First-principles data

r²SCAN+rVV10 gives hexagonal Te2Se [P63/mmc, hexagonal] a plasma frequency of 1.22 eV, a rms Fermi velocity of 4.45 ×10⁵ m/s, a resistivity times mean free path of 164 ×10⁻¹⁶ Ω m², a lowest plasma frequency of 1.11 eV, a highest plasma frequency of 1.41 eV and a resistivity times mean free path along best axis of 125 ×10⁻¹⁶ Ω m². DFT-HSE06 gives orthorhombic TaSi [Pnma, orthorhombic] (+1% uniaxial strain parallel to [001]) a lowest optical phonon at the zone centre (negative if imaginary) of 99.54 cm⁻¹. DFT-r2SCAN gives tetragonal Cu3Ga3SnSe8 [P-4, tetragonal] a volume of 23.4 Å³/atom. DFT-HSE06 gives triclinic Pd(AsF6)2 [P-1, triclinic] a theoretical least direct gap of 2.97 eV and a theoretical band gap with spin-orbit coupling of 2.95 eV. DFT-r2SCAN predicts that monoclinic VNi3Rh [Cm, monoclinic] has a site moments (V) of -0.07 μB and a site moments (Rh) of 0.26 μB. DFT-r2SCAN gives YMo2B6 [Immm] a nearest neighbours (B–B) of 1.72 Å, a nearest neighbours (Mo–B) of 2.23 Å and a nearest neighbours (Y–B) of 2.78 Å. DFT-r2SCAN predicts that tetragonal ZrTi2Si [P42/n, tetragonal] has a volume of 18.1 Å³/atom. DFT-HSE06 gives hexagonal Cd4In2O7 [P63/mmc, hexagonal] a theoretical least direct gap of 1.37 eV. DFT-r2SCAN predicts that monoclinic SrAlTaO5 [C2/c, monoclinic] has a r2SCAN gap without the coupling of 4.44 eV. r²SCAN + spin-orbit coupling gives monoclinic Fe2Ni3Pd2 [C2/m, monoclinic] a magnetic anisotropy constant of 0.10 MJ/m³, a magnetic anisotropy energy of 0.011 meV per magnetic atom, a magnetic anisotropy field of 0.21 T, a magnetic hardness parameter of 0.29, a bound on the energy product of 168 kJ/m³ and a spin magnetisation of 1.22 T. DFT (LDA) predicts that rosiaite (lead metaantimonate) (-4.5% equibiaxial strain in (0001), other strain components zero) has a mean electron mass of 0.39 m_e. DFT-PBEsol gives NiBe2 [Fd-3m] a volume of 8.2 Å³/atom. DFT-r2SCAN gives orthorhombic Ta3PdN [Cmcm, orthorhombic] a reflectance (450 nm) of 54 %, a reflectance (550 nm) of 56 %, a reflectance (633 nm) of 55 % and a reflectance (650 nm) of 55 %. r²SCAN+rVV10 gives the orthorhombic ScSi (111)/SiC (110) (F-43m) interface (remark: this method failed a lab check: work of separation) a work of separation of 2.85 J/m². r²SCAN+rVV10 gives SrCa2LaTe4 [P2/m] a plasma frequency of 2.94 eV, a rms Fermi velocity of 6.18 ×10⁵ m/s, a resistivity times mean free path of 35.4 ×10⁻¹⁶ Ω m², a lowest plasma frequency of 2.79 eV, a highest plasma frequency of 3.10 eV and a resistivity times mean free path along best axis of 32.3 ×10⁻¹⁶ Ω m². DFT-r2SCAN gives cubic SrLaAl4 [F-43m, cubic] a bulk modulus of 61 GPa. DFT-r2SCAN gives an Al atom occupying a Pt lattice site (AlPt) (site 5 of 5) in tetragonal TaPt14Cu [P4/mmm, tetragonal] (7.14% Al doping) a lattice constant a of 5.516 Å, a lattice constant c of 7.942 Å, a mean distance from the doped site to its 12 nearest neighbours of 2.758 Å and a change in volume per atom of -0.521 %. DFT-r2SCAN predicts that orthorhombic VRh2Pt [Ama2, orthorhombic] has a theoretical band gap of 0.00 eV. r²SCAN+rVV10 gives trigonal zinc perrhenate (ZnRe2O8) [P-3m1, trigonal] a density of 5.54 g/cm³, an energy above competing phases of -90 meV/atom and a cohesive energy of 5.42 eV/atom. Experiment gives ZnRe2O8 (phase not stated) a density of 5.46 g/cm³. DFT-r2SCAN predicts that LaBiO2Te [I4mm] has a highest phonon frequency of 506 cm-1, a highest longitudinal phonon frequency at gamma of 495 cm-1, a mean phonon frequency of 198 cm-1, a Debye temperature of the mean phonon frequency of 380 K, a widest phonon gap of 53 cm-1 and a zero point energy of 36.9 meV/atom. DFT-r2SCAN gives LiTl3Zr3S8 [R-3m] a field gradient Vzz (Li) of 0.00 ×10²¹ V/m², a field gradient Vzz (Tl) of -8.88 ×10²¹ V/m², a field gradient's asymmetry (Tl) of 0.50, a field gradient Vzz (Zr) of 6.78 ×10²¹ V/m², a field gradient's asymmetry (Zr) of 0.09 and a quadrupole coupling size (Zr) of 28.9 MHz. r²SCAN+rVV10 predicts that orthorhombic SrZr2Se4 [Cmcm, orthorhombic] has a nearest neighbours (Zr–Se) of 2.66 Å and a nearest neighbours (Sr–Se) of 3.06 Å. DFT-r2SCAN gives Ca2SbPO6 [Cmcm] a volume of 15.2 Å³/atom. r²SCAN with HSE06 band edges predicts that Mg on Sn's site in Ag2MgSnS4 [P-42m] (remark: further charges may be stable) has a transition level above valence band (-1/-2) of 1.06 eV and a transition level below conduction band (-1/-2) of 0.54 eV. r²SCAN+rVV10 gives triclinic NiGa2Te4 [P1, triclinic] (T = 600 K) a lattice thermal conductivity (a) of 1.2 W/(m K), a lattice thermal conductivity (b) of 1.2 W/(m K) and a lattice thermal conductivity (c) of 1.4 W/(m K). DFT-r2SCAN predicts that Rh4Ir5 [I4/mmm] has a volume of 14.0 Å³/atom. DFT-PBEsol predicts that trigonal Ti6N [P-31m, trigonal] has a density of states within about 0.4 eV of the Fermi level of 0.964 states/eV per atom. r²SCAN+rVV10 predicts that the orthorhombic AlGaN2 (100) [wurtzite (11-20)]/tetragonal Cu2ZnGeS4 (001) interface has a work of separation of 1.37 J/m², a shortest distance across of 1.93 Å and an interface dipole of 0.49 eV. DFT-HSE06 gives cubic Rb2NaCaF6 [Fm-3m, cubic] a bulk modulus of 33 GPa. DFT-HSE06 gives hexagonal AlHfZn4 [P6/mmm, hexagonal] (remark: doubtful: it includes the strain energy of another functional's geometry) an energy of formation of -0.16 eV/atom. r²SCAN+U+rVV10 predicts that monoclinic CsTlMn2Cl6 [C2/c, monoclinic] has an electron density of states mass of 3.0 m_e, an effective density of conduction states at 300 K of 1.3e+20 per cm³, a distance to the next conduction band of its spin of 0.03 eV, a hole mass of 6.1 m_e, a hole density of states mass of 6.3 m_e and an effective density of valence states at 300 K of 4e+20 per cm³. DFT-HSE06 gives the Zn–Hf complex (ZnGa–HfGa) in β-gallium oxide [C2/m, monoclinic] a net spin moment (charge +1) of 1 μB and a net spin moment (charge 0) of 0 μB.